Simulation summary

LiCaGaN<sub>2</sub> (space group P2<sub>1</sub>/c) by r²SCAN → shortest Ga–N bond length 1.97 angstrom, shortest Li–N bond length 2.06 angstrom, shortest Ca–N bond length 2.43 angstrom